DFT results

Formula; Symmetry; Theory; Result
La3Ni4Ga2; C2/m; r2SCAN; "rms displacement along one axis at 298 K (La) 0.111 Å; rms displacement along one axis at 298 K (Ni) 0.112 Å; rms displacement along one axis at 298 K (Ga) 0.102 Å"
LaY3S6; P21/m; r2SCAN; "rms displacement along one axis at 298 K (La) 0.084 Å; rms displacement along one axis at 298 K (Y) 0.087 Å; rms displacement along one axis at 298 K (S) 0.089 Å"